DFT results

When sodium indate (R-3m) is calculated with DFT-PBE, the cell volume V (hexagonal axes, 12 atoms) is 155.0 Å³.
When GaPt<sub>2</sub>Zr<sub>2</sub> (C2/c) is calculated with PET-OMat-S (machine-learned potential), the cell volume V (Z = 4) is 364.1 Å³ and the volume per atom is 18.21 Å³.
We ran SevenNet-0 (machine-learned potential) on W<sub>2</sub>Si (P-3m1) and found that its cell volume V is 45.86 Å³ and its number of atoms in the cell is 3.
When HgTl<sub>3</sub>Br<sub>5</sub> (P4/mmm) is calculated with r2SCAN+rVV10, the cell volume V (Z = 2) is 551.7 Å³.
When NaBrF2 (R-3m) is calculated with DFT-PBEsol, the cell volume V (hexagonal axes, Z = 3) is 218.3 Å³.
We ran PET-OMat-S (machine-learned potential) on Re2SiGe (P21) and found that its cell volume V is 116.0 Å³ and its number of formula units Z is 2.
We ran GAM on InAlSc<sub>2</sub>N<sub>4</sub> (Pm) and found that its cell volume V is 112.3 Å³ and its number of formula units Z is 1.
When ordered K<sub>1.5</sub>Li<sub>0.5</sub>NpO<sub>3</sub> (C2/m) is calculated with DFT-r2SCAN, the cell volume V (24 atoms) is 387.4 Å³ and the volume per atom is 16.14 Å³.
We ran MS-B86bl on neptunium (Im-3m) and found that its cell volume V (2 atoms) is 33.16 Å³.
We ran MACE-MPA-0 (machine-learned potential) on CdZn<sub>3</sub>Te<sub>4</sub> (P6<sub>3</sub>mc) and found that its cell volume V is 504.0 Å³ and its number of formula units Z is 2.
We ran DFT-r2SCAN on Mg<sub>7</sub>LaKAs<sub>6</sub> (R3) and found that its cell volume V (hexagonal axes, 45 atoms) is 1074 Å³.
When Mo<sub>2</sub>BaO<sub>4</sub> (Cmcm) is calculated with r2SCAN+D3(BJ), the cell volume V (28 atoms) is 346.5 Å³.
When C<sub>20</sub>H<sub>16</sub>N<sub>2</sub>O<sub>8</sub> (P-1) is calculated with r2SCAN+rVV10, the cell volume V is 431.0 Å³, the number of formula units Z is 1 and the volume per atom is 9.370 Å³.
We ran rMS-RPBEl on Ni<sub>4</sub>ZrMg (F-43m) and found that its cell volume V (Z = 4) is 316.9 Å³.
When Fe<sub>2</sub>Nb<sub>2</sub>Ta<sub>3</sub> (I4/mmm) is calculated with DFT-r2SCAN, the cell volume V (Z = 2) is 222.9 Å³.
When ScB<sub>3</sub>N<sub>4</sub> (Cm) is calculated with PET-MAD-S 1.6 (machine-learned potential), the cell volume V (16 atoms) is 136.7 Å³.